DFT results

Crystal, Symmetry, System, Method, Remark, Result, observed
InAlVF6, "P312, no. 149", temperature: 300 K, r²SCAN+U, -, percentage ratio of third-order to harmonic forces under classical thermal sampling 18; percent of heat-carrying phonon scattering due to four-phonon processes 26; coherence contribution to lattice thermal conductivity in percent 17, -
La4Si3, "I-43d, no. 220", -, DFT-r2SCAN, -, G 31.0 GPa; modulus of elasticity 77.5 GPa; Poisson ratio 0.25; density ρ 5.21 g/cc; bulk modulus under hydrostatic loading 51.9 GPa; A^U 0.14, -
zinc-blende HgSe, -, -, revTPSS, -, C33 54.8 GPa; C44 20.1 GPa; C66 20.1 GPa, "C44 = 22 GPa (single crystal, 298 K)"
Cu2MgIn2S5, "Cm, no. 8", -, DFT-r2SCAN, -, G 25.1 GPa; modulus of elasticity 67.1 GPa; Poisson ratio 0.34; density ρ 4.18 g/cc; bulk modulus under hydrostatic loading 69.6 GPa; A^U 1.1, -
NaCuSc2Se4, Cmcm, -, DFT-r2SCAN, -, energy above the hull (EAH) 23 meV/atom; cohesive energy per atom 4.44 eV/atom; density ρ 4.72 g/cc, -
RuPdP, "P4/nmm, no. 129", -, DFT-r2SCAN, -, density of states within about 0.2 eV of the Fermi energy 0.631 states/eV per atom; directionally averaged bare plasma frequency 4.413 eV; ab-plane unscreened plasma frequency 4.583 eV; c-axis Drude plasma frequency 4.051 eV; directionally averaged resistivity–mean free path product 11.53 10⁻¹⁶ Ω m²; ab-plane ρ × λ 11.33 10⁻¹⁶ Ω m², -
CuInTiS3, "P21/m, no. 11", -, DFT-r2SCAN, -, energy above the hull (EAH) 89 meV/atom; cohesive energy per atom 4.25 eV/atom; density ρ 4.42 g/cc, -
a-HfSiO4, -, "Ce-for-Si substitution, arithmetic mean over sites", DFT-HSE06, this method failed its lab check; a learned potential made the glass, acceptor ionization energy (0/-) 3.38 eV; (0/-) charge transition level below the CBM 2.56 eV, -
BaHo4Si5O17, "P21/m, no. 11", -, DFT-r2SCAN, -, volume per atom 13.2 Å^3/atom, -
Ir(110)/CuAlS2(110) stack, -, -, r²SCAN+rVV10, this method failed a lab check: work of separation, work of interfacial separation 2.64 J/m², -
C6H8N2O2S2, "P21/c, no. 14", -, r²SCAN+rVV10, -, average Bader charge of C 0.27 e; average Bader charge of H 0.08 e; average Bader charge of O -1.37 e; average Bader charge of N -1.35 e; average Bader charge of S 1.61 e, -
(100) CrTe3 surface, "P21/c, no. 14", "Te-terminated, with 2 Te beneath, from the bulk band edges", r²SCAN+rVV10, -, surface IP 5.21 eV, -
Ba2GaGeN, "P21/m, no. 11", O-for-N substitution, r²SCAN+rVV10 with HSE06 band edges, further charges may be stable, (+/0) charge transition level above the VBM 0.37 eV; donor ionization energy (+/0) 0.01 eV, -
Sr3UZr2N6, "C2/m, no. 12", -, DFT-r2SCAN, -, density of states at the Fermi energy including spin-orbit interaction 0.23 per eV per atom, -
In2PSb, "Cm, no. 8", -, PET-OMAD-S (machine-learned potential), without LO-TO splitting, highest phonon wavenumber at q = 0 (without LO–TO splitting) 307 cm⁻¹, -
Hf3ZrN, "Pm-3m, no. 221", -, DFT-PBEsol, without LO-TO splitting, highest phonon wavenumber at q = 0 (without LO–TO splitting) 501 cm⁻¹, -
LiSr2AgO4, P4/mmm, +3% uniaxial strain along [001], MACE-MPA-0+D3(BJ) (machine-learned potential), -, lowest zone-centre optic mode frequency (negative when imaginary) 82.74 cm⁻¹, -
KTaF6, "R-3, no. 148", -, DFT-PBEsol, -, calculated band gap 6.64 eV, -
Ba2MgV2Si4O14, "P1, no. 1", -, r²SCAN+U, -, G 42.2 GPa; modulus of elasticity 108 GPa; Poisson ratio 0.28; density ρ 3.97 g/cc; bulk modulus under hydrostatic loading 76.8 GPa; A^U 0.99, -
Ta2GaC MAX phase, -, uniaxial strain ∥ [1-100]: -1.2%, MACE-MPA-0 (machine-learned potential), -, volume per atom 14.4 Å^3/atom, -
Cd3Zn2S4Te, "C2, no. 5", "Au-for-Cd substitution (site 1 of 3), 1 out of 9", DFT-r2SCAN, doubtful, total magnetic moment per cell 0.500 μB; largest local spin magnetic moment μ_spin 0.096 μB, -
Ag5AlS4, P-421c, -, r²SCAN+rVV10, -, magnetic moment per atom 0.00 Bohr magnetons per atom, -
TiRuRhGa, "F-43m, no. 216", -, DFT-r2SCAN, -, Ti root mean square displacement (1D RMSD) at 298 K 0.060 angstrom; Ru root mean square displacement (1D RMSD) at 298 K 0.054 angstrom; Rh root mean square displacement (1D RMSD) at 298 K 0.056 angstrom; Ga root mean square displacement (1D RMSD) at 298 K 0.063 angstrom, -
olivine Lu2ZnS4, -, -, DFT-r2SCAN, -, calculated minimum direct energy gap 2.70 eV, band gap = 3.7 eV (olivine type)